crystal & space group & case & functional & remark & result \\
\hline
calcium ruthenium oxide (Ca$_3$Ru$_2$O$_7$) & Cmc2$_1$, orthorhombic & (100)-oriented surface & r²SCAN & on (100), nearest to Ca and O & activation barrier E$_a$ for H$_2$(ads) dissociation calculated with the r2SCAN functional 0.14 eV; DFT-r2SCAN reaction barrier for H$_2$ dissociation starting from the free molecule and clean surface 0.031 eV; r2SCAN TS energy for H$_2$ dissociation relative to the gas-phase molecule and clean surface 0.03 eV \\
MgZn3Te4 & I-42m & (102) surface & r²SCAN & on (102), next to Te and Zn & activation barrier E$_a$ for H$_2$(ads) dissociation calculated with the r2SCAN functional 1.41 eV; DFT-r2SCAN reaction barrier for H$_2$ dissociation starting from the free molecule and clean surface 1.32 eV; E$_{ads}$(dissociated H$_2$, adjacent fragments, r2SCAN) 1.24 eV; r2SCAN TS energy for H$_2$ dissociation relative to the gas-phase molecule and clean surface 1.32 eV \\